According to DFT-PBEsol, K₅NaMnCl₈ (Immm) has a unit-cell volume (Z = 2) of 891.2 Å³.

According to DFT (LDA), V₄InC₂Sb (P6̄m2) has a unit-cell volume (8 atoms) of 102.4 Å³.

According to DFT-PBEsol, ScNiC₂ (Amm2) has a unit-cell volume (8 atoms) of 82.72 Å³.

At the PBE+U level, LiAg2MnO3 (P42/mnm) shows a unit-cell volume (28 atoms) of 386.7 Å³.

According to r2SCAN+rVV10, NaInCl₂ (R3̄m) has a unit-cell volume (hexagonal axes) of 311.6 Å³, a number of formula units Z of 3 and a volume per atom of 25.97 Å³.

At the MACE-MPA-0 (machine-learned potential) level, PtCu₃ (P6̄m2) shows a unit-cell volume of 52.76 Å³ and a number of formula units Z of 1.

According to PET-OMat-S (machine-learned potential), Cu₂CoGeO₅ (C2/m) has a unit-cell volume (Z = 4) of 442.1 Å³.

According to DFT-r2SCAN, In₄GaN₅ (Imm2) has a unit-cell volume of 293.6 Å³ and a number of formula units Z of 2.

According to DFT-r2SCAN, PtAlSi (F-43m) has a unit-cell volume (12 atoms) of 194.9 Å³.

According to r2SCAN+D4, rhombohedral BiI3 (R-3) has a unit-cell volume (hexagonal axes, Z = 6) of 1060 Å³.

According to BEEF-vdW, BaMgLaTaO₆ (F4̄3m) has a unit-cell volume of 537.4 Å³, a number of atoms in the cell of 40 and a volume per atom of 13.44 Å³.

According to r2SCAN+rVV10, Y(OH)S·H₂O (Pmm2) has a unit-cell volume (7 atoms) of 76.16 Å³.